{"compound": "sapphire (alumina)", "system": "yttrium–calcium defect pair (Y_Al–Ca_Al)", "method": "r2SCAN", "pair binding energy (isolated defects minus complex) for Ca_Al^+1 + Y_Al^+1 ⇌ (Ca_Al–Y_Al)^+2 [eV]": 0.06, "pair binding energy (isolated defects minus complex) for Ca_Al^+1 + Y_Al^0 ⇌ (Ca_Al–Y_Al)^+1 [eV]": 0.23, "pair binding energy (isolated defects minus complex) for Ca_Al^0 + Y_Al^0 ⇌ (Ca_Al–Y_Al)^0 [eV]": 0.29, "pair binding energy (isolated defects minus complex) for Ca_Al^-1 + Y_Al^0 ⇌ (Ca_Al–Y_Al)^-1 [eV]": 0.09}
{"compound": "gallium phosphide", "system": "vacancy–tellurium defect pair (V_Ga–Te_P)", "method": "HSE06", "remark": "v_Ga can rearrange into a lower defect", "pair binding energy (isolated defects minus complex) for p-type limit, EF = Ev [eV]": 0.98, "pair binding energy (isolated defects minus complex) for EF = Ev + Eg/2 [eV]": 1.90, "pair binding energy (isolated defects minus complex) for n-type limit, EF = Ec [eV]": 1.90, "pair binding energy (isolated defects minus complex) for neutral defects [eV]": 2.98}
{"compound": "gallium nitride", "system": "beryllium–aluminum defect pair (Be_Ga–Al_Ga)", "method": "HSE06", "pair binding energy (isolated defects minus complex) for p-type limit, EF = Ev [eV]": 0.00, "pair binding energy (isolated defects minus complex) for EF = Ev + Eg/2 [eV]": -0.02, "pair binding energy (isolated defects minus complex) for n-type limit, EF = Ec [eV]": -0.02, "pair binding energy (isolated defects minus complex) for neutral defects [eV]": 0.00}
{"compound": "boron nitride", "space_group": "F-43m", "system": "hydrogen–sulfur defect pair (H_i–S_N)", "method": "HSE06", "remark": "S_N–H_i(+2) is lower with its parts further apart", "pair binding energy (isolated defects minus complex) for p-type limit, EF = Ev [eV]": -1.22}
{"compound": "beta-silicon nitride", "space_group": "P63/m", "system": "titanium–silicon defect pair (Ti_Si–Si_N)", "method": "HSE06", "pair binding energy (isolated defects minus complex) for p-type limit, EF = Ev [eV]": 3.40, "pair binding energy (isolated defects minus complex) for EF = Ev + Eg/2 [eV]": 0.66, "pair binding energy (isolated defects minus complex) for neutral defects [eV]": 1.45}
{"compound": "ferroelectric orthorhombic hafnium oxide", "system": "vacancy–vacancy defect pair (V_O–V_Hf)", "method": "PBE0", "remark": "the host may rearrange around v_Hf–v_O(0); v_Hf can rearrange into a lower defect", "pair binding energy (isolated defects minus complex) for V_Hf^-2 + V_O^+2 ⇌ (V_Hf–V_O)^0 [eV]": 2.24}
{"compound": "germanium", "system": "aluminum–aluminum defect pair (Al_Ge–Al_Ge)", "method": "r2SCAN", "pair binding energy (isolated defects minus complex) for Al_Ge^-1 + Al_Ge^-1 ⇌ (Al_Ge–Al_Ge)^-2 [eV]": -0.83}
{"compound": "4H-SiC", "space_group": "P63mc", "system": "vacancy of Si next to a vacancy of Si", "method": "r2SCAN", "remark": "v_Si–v_Si(0) can rearrange into a lower defect; v_Si can rearrange into a lower defect", "pair binding energy (isolated defects minus complex) for V_Si^0 + V_Si^0 ⇌ (V_Si–V_Si)^0 [eV]": 0.09}
{"compound": "β-gallium oxide", "space_group": "C2/m", "system": "silicon–nitrogen defect pair (Si_Ga–N_O)", "method": "HSE06", "pair binding energy (isolated defects minus complex) for EF = Ev + Eg/2 [eV]": 0.09, "pair binding energy (isolated defects minus complex) for n-type limit, EF = Ec [eV]": 0.47, "pair binding energy (isolated defects minus complex) for neutral defects [eV]": 2.18}
{"compound": "ordered Hf0.5Zr0.5O2", "space_group": "Pc", "system": "yttrium–titanium defect pair (Y_Zr–Ti_Hf), ordered mixed crystal", "method": "PBE0", "pair binding energy (isolated defects minus complex) for Ti_Hf^0 + Y_Zr^0 ⇌ (Ti_Hf–Y_Zr)^0 [eV]": 0.26, "pair binding energy (isolated defects minus complex) for Ti_Hf^0 + Y_Zr^-1 ⇌ (Ti_Hf–Y_Zr)^-1 [eV]": 0.14, "pair binding energy (isolated defects minus complex) for Ti_Hf^-1 + Y_Zr^-1 ⇌ (Ti_Hf–Y_Zr)^-2 [eV]": -0.07, "pair binding energy (isolated defects minus complex) for Ti_Hf^-2 + Y_Zr^-1 ⇌ (Ti_Hf–Y_Zr)^-3 [eV]": -0.27}
{"compound": "anatase TiO2", "space_group": "I41/amd", "system": "vacancy of O next to interstitial H", "method": "HSE06", "remark": "the atom fills the vacancy", "pair binding energy (isolated defects minus complex) for V_O^+2 + H_i^+1 + 2 e⁻ ⇌ (V_O–H_i)^+1 [eV]": 0.80}
{"compound": "monoclinic zirconia", "space_group": "P21/c", "system": "magnesium–aluminum defect pair (Mg_Zr–Al_Zr)", "method": "HSE06", "pair binding energy (isolated defects minus complex) for Al_Zr^-1 + Mg_Zr^-2 ⇌ (Al_Zr–Mg_Zr)^-3 [eV]": -0.12}
{"compound": "wurtzite BeO", "space_group": "P63mc", "system": "F on O's site next to interstitial H", "method": "PBE0", "pair binding energy (isolated defects minus complex) for F_O^+1 + H_i^+1 ⇌ (F_O–H_i)^+2 [eV]": -0.72, "pair binding energy (isolated defects minus complex) for F_O^+1 + H_i^-1 ⇌ (F_O–H_i)^0 [eV]": 1.60, "pair binding energy (isolated defects minus complex) for F_O^-1 + H_i^-1 ⇌ (F_O–H_i)^-2 [eV]": 0.16}
{"compound": "rutile SnO2", "space_group": "P42/mnm", "system": "In on Sn's site next to Zn on Sn's site", "method": "PBE0", "remark": "the host may rearrange around In_Sn–Zn_Sn(-1)", "pair binding energy (isolated defects minus complex) for In_Sn^-1 + Zn_Sn^0 ⇌ (In_Sn–Zn_Sn)^-1 [eV]": 0.52}
{"compound": "zinc oxide", "system": "lithium–copper defect pair (Li_Zn–Cu_Zn)", "method": "PBE0", "remark": "Li_Zn probably holds its hole too weakly here", "pair binding energy (isolated defects minus complex) for Cu_Zn^+1 + Li_Zn^-1 ⇌ (Cu_Zn–Li_Zn)^0 [eV]": 0.58, "pair binding energy (isolated defects minus complex) for Cu_Zn^0 + Li_Zn^-1 ⇌ (Cu_Zn–Li_Zn)^-1 [eV]": 0.07}
{"compound": "α-quartz SiO2", "space_group": "P3221", "system": "Ge on Si's site next to Sn on Si's site", "method": "PBE0", "remark": "the host may rearrange around Ge_Si–Sn_Si(-2); a lower state of Ge_Si–Sn_Si(-2) may be missing", "pair binding energy (isolated defects minus complex) for Ge_Si^-1 + Sn_Si^-1 ⇌ (Ge_Si–Sn_Si)^-2 [eV]": 0.87}